Computed values

| Formula | Space group | Functional | Remark | Net magnetic moment [μB per formula unit] |
|---|---|---|---|---|
| Co2Ga2GeSb | R3m | PBEsol | - | 0.00 |
| AuHf30SbC15Br29 | Cm | r2SCAN | - | 0.00 |
| Lu7Ni2Te2 | Imm2 | r2SCAN+rVV10 | - | 0.00 |
| Mn6Si | R-3m | r2SCAN | doubtful; another spin order may be lower | 7.27 |
| CoAlSe2 | I-42d | r2SCAN | - | 0.00 |
| SnBr2Cl4 | C222 | PBE | - | 0.00 |
| CrHfTiO7 | C2 | r2SCAN+rVV10 | - | 0.00 |
| LaZnSn | P63/mmc | r2SCAN | - | 0.00 |
| SrPtGe | P-6m2 | r2SCAN | - | 0.00 |
| Mg2BiI | R-3m | r2SCAN | - | 0.00 |
| Ni3GeS5 | P21/c | r2SCAN+rVV10 | - | 0.00 |
| CsRb2MoO5 | I4/mcm | r2SCAN+U | - | 0.00 |
| MgTcBr6 | P-31m | r2SCAN+rVV10 | - | 0.00 |
| BaFe2Ga5 | C2/m | r2SCAN | another spin order may be lower | 4.03 |
| BaAg2Te2 | Pnma | HSE06+D3 | - | 0.00 |
| Ti6MnGe | R-3m | r2SCAN | - | 0.00 |
| LaFeO2 | R-3m | r2SCAN+U | - | 0.00 |
| Co8O2(AsO6)(AsO4)2 | C2/m | r2SCAN+U | - | 0.00 |
| Ti8N | P-3m1 | r2SCAN | - | 0.00 |
| Y3Bi5Se12 | R3m | r2SCAN+rVV10 | - | 0.00 |
| Sr4AuO6 | R-3c | r2SCAN | - | 1.00 |
| V4PdP5 | P63/mmc | r2SCAN | - | 0.00 |
| UTiNb2O10 | Fddd | r2SCAN+rVV10 | - | 0.00 |
| Ba2Zn | I4/mmm | vdW-DF3-opt2 | - | 0.00 |
| K2SrSnI6 | C2 | r2SCAN | - | 0.00 |
| Na4AuCoO5 | Cmcm | PBE+U | - | 0.00 |
| CuAlSi2P4 | Pmn21 | r2SCAN | - | 0.00 |
| MnBr2 (manganese dibromide) | R-3m | rev-vdW-DF2 | not the ground state | 5.00 |
| CaMn2S3 | P-3m1 | PBEsol | another spin order may be lower | 9.52 |
| anti-CdCl2-type yttrium hypocarbide | - | r2SCAN | - | 0.28 |
| chalcopyrite copper iron disulfide | - | r2SCAN | - | 0.00 |
| Rb2VSe5 | C2 | HISS | not the ground state | 1.00 |